1. CaAu2O4 [I41/a]: TASK calculated excess of the least direct gap over the band gap in TASK 0.03 eV
2. rutile (TiO$_2$): TASK calculated excess of the least direct gap over the band gap in TASK 0.00 eV
3. Ag$_2$In$_3$AsS$_4$ [Cmc2$_1$, #36]: TASK calculated excess of the least direct gap over the band gap in TASK 0.00 eV